tetragonal lithium calcium silicate (space group No. 121), p-type carriers
functional: HSE06 + spin-orbit coupling
(PF/τ)_max (300 K): 12 ×10¹⁰ W/(m K² s)
(PF/τ)_max (600 K): 34 ×10¹⁰ W/(m K² s)
(PF/τ)_max (900 K): 45 ×10¹⁰ W/(m K² s)

tetragonal AlGa$_2$AgLa (space group No. 119)
functional: BEEF-vdW
enthalpy of formation: -0.48 eV per atom

kieserite-type MgSeO$_4$·H$_2$O
functional: DFT-r2SCAN
electronic contribution to the dielectric constant: 2.59
ε$_{ionic}$: 3.23
n: 1.61
birefringence: 0.075
reflectivity below the band gap: 0.054
electronic polarizability α$_e$: 7.98 Å³ per formula unit

orthorhombic AgCeKS$_3$ (space group No. 63)
functional: r²SCAN+rVV10
hole effective mass along a: 1.3 mₑ
m$_h$* (∥ c): 2.7 mₑ
hole effective mass along [010]: 6.5 mₑ

trigonal Al$_3$Cu$_2$ (space group No. 164), ε_[11$\bar{2}$0] = +2%, uniaxial
functional: PET-MAD-S 1.6 (machine-learned potential)
remark: without LO-TO splitting
highest optical phonon frequency at Γ: 361 1/cm

La2Rh4SnGe3 (space group P-4m2)
functional: DFT-r2SCAN
imaginary part of the dielectric constant due to interband transitions at 0.5 eV: 54
imaginary part of the dielectric constant due to interband transitions at 0.75 eV: 46
imaginary part of the dielectric constant due to interband transitions at 1 eV: 46
imaginary part of the dielectric constant due to interband transitions at 1.25 eV: 29
imaginary part of the dielectric constant due to interband transitions at 1.5 eV: 17
imaginary part of the dielectric constant due to interband transitions at 2 eV: 15

tetragonal osmium tetracarbonyl dichloride (space group No. 136)
functional: r²SCAN+rVV10
in-plane (ab) hole effective mass: 2.7 mₑ

triclinic C$_{23}$H$_{27}$BrO$_4$ (space group No. 1)
functional: r²SCAN+rVV10
C 2p PDOS per atom integrated over occupied states: 2.8
C 2p-band center vs. VBM (occupied states): -4.82 eV
H 1s PDOS per atom integrated over occupied states: 0.7
H 1s-band center vs. VBM (occupied states): -5.18 eV
O 2p PDOS per atom integrated over occupied states: 4.4
O 2p-band center vs. VBM (occupied states): -4.23 eV